DFT results

compound & space group & method & result \\
\hline
Y₃Zn₂CdIn₆ & C2/m & PET-OMAD-S (machine-learned potential) & unit cell volume 535.9 Å³; number of atoms in the cell 24 \\
CuGe₂P₃ & Imm2 & PET-MAD-S 1.6 (machine-learned potential) & cell volume V 230.9 Å³; number of atoms in the cell 12 \\
BaIn₂Te₄ & Cccm & r2SCAN meta-GGA & volume of the unit cell 1093 Å³; number of formula units Z 4; volume per atom 39.04 Å³ \\
LaTiGe & P4/nmm & MACE-MPA-0 (machine-learned potential) & cell volume V (Z = 2) 137.8 Å³ \\
LaMnO3 & Pnma & PBE+U & volume of the conventional unit cell (Z = 4) 256.4 Å³; volume per atom 12.82 Å³ \\
NaCuCd₄In₂S₈ & Amm2 & r2SCAN meta-GGA & unit-cell volume 786.2 Å³; number of formula units Z 2; volume per atom 24.57 Å³ \\
InAl₅P₆ & Cm & DFT (PBE) & cell volume V 520.4 Å³; number of formula units Z 2 \\
Y3Au3Sb4 & I-43d & r2SCAN meta-GGA & unit-cell volume (Z = 4) 973.2 Å³; volume per atom 24.33 Å³ \\
Pt₅InP & P4/mmm & DFT (PBEsol) & cell volume 108.9 Å³; number of atoms in the cell 7; volume per atom 15.56 Å³ \\
Ti₄ZnGa₁₁ & P4mm & r2SCAN meta-GGA & cell volume V (Z = 1) 244.8 Å³; volume per atom 15.30 Å³ \\
InAlAsSb & Pmm2 & r2SCAN meta-GGA & unit cell volume 229.0 Å³; number of atoms in the cell 8 \\
half-Heusler LuPtSb & F-43m & DFT (PBEsol) & unit cell volume (Z = 4) 268.9 Å³ \\
MgIn₃O & Pm-3m & MACE-MPA-0 (machine-learned potential) & unit cell volume (Z = 1) 101.6 Å³ \\
bcc Ag & - & PET-OMAD-S (machine-learned potential) & unit cell volume 33.43 Å³; number of atoms in the cell 2 \\
Ge₂As₂STe₄ & Cm & PET-OMat-S (machine-learned potential) & cell volume 509.3 Å³; number of formula units Z 2 \\
AuCu & Pm-3m & DFT (PBE) & unit cell volume (Z = 1) 29.93 Å³; volume per atom 14.97 Å³ \\
LaAuInGa₂ & Imm2 & PBEsol+D3 & unit cell volume (10 atoms) 211.0 Å³ \\
pyrophanite (MnTiO₃) & - & RPBE & conventional cell volume (hexagonal axes) 338.4 Å³; number of atoms in the cell 30 \\
LiCo₂CrO₄ & Cmmm & r2SCAN+U & volume of the unit cell 149.0 Å³; number of atoms in the cell 16 \\
MgBeGe₂As₄ & I-4 & SOGGA11 & unit cell volume 353.1 Å³; number of formula units Z 2 \\
Ca₃H₄Te & P4/mmm & r2SCAN meta-GGA & cell volume 134.9 Å³; number of atoms in the cell 8 \\
Sc2AsSb & P4/mmm & MACE-MPA-0 (machine-learned potential) & volume of the conventional unit cell 93.01 Å³; number of atoms in the cell 4 \\
CaCuAsF & P4/nmm & PET-MAD-S 1.6 (machine-learned potential) & volume of the unit cell 130.8 Å³; number of formula units Z 2 \\
Sc₂RhPd & P4/mmm & r2SCAN-L & volume of the conventional unit cell (4 atoms) 69.61 Å³; volume per atom 17.40 Å³ \\